Ga4NP3 (space group P3m1, trigonal) by DFT-r2SCAN → cell volume (8 atoms) 143.8 Å³
TiGeMoO6 (space group Pc, monoclinic) by DFT-HSE06 → cell volume 367.6 Å³, number of atoms in the cell 36